Calculations on LaNiO2 (P4/mmm) with B3LYP yield a volume of 13.6 Å³/atom.